zirconium manganese phosphide (ZrMn2P2) in No. 139 by r2SCAN → unit cell volume 136.3 Å³, number of atoms in the cell 10
Pb3SO6 in No. 63 by r2SCAN+rVV10 → volume of the conventional unit cell 700.1 Å³, number of formula units Z 4
lutetium rhenium carbide (LuRe2C2) in No. 63 by r2SCAN → unit cell volume 255.6 Å³, number of formula units Z 4, volume per atom 12.78 Å³
indium oxybromide in No. 59 by r2SCAN+rVV10 → unit-cell volume (Z = 2) 127.4 Å³
Heusler Co2TiSn in No. 225 by PBE0 → cell volume 225.1 Å³, number of formula units Z 4, volume per atom 14.07 Å³
chalcopyrite zinc germanium arsenide in No. 122 by r2SCAN → volume of the conventional unit cell 360.3 Å³, number of formula units Z 4
Ag2In intermetallic in No. 194 by PBE → volume of the unit cell 118.1 Å³, number of formula units Z 2, volume per atom 19.69 Å³
La8O4SeS7 in No. 1 by MACE-MPA-0 (machine-learned potential) → unit cell volume (Z = 1) 459.5 Å³